DFT results

formula	space group	functional	result
chloroform (CHCl₃)	Pnma	r²SCAN+rVV10	hole mass (along b) 2.5 m_e; hole mass (along c) 4.6 m_e; hole mass (along a) 13 m_e
MnSc₂SnO₆	R3	r²SCAN+U	hole mass (in the ab plane) 12 m_e; hole mass (along c) 4.2 m_e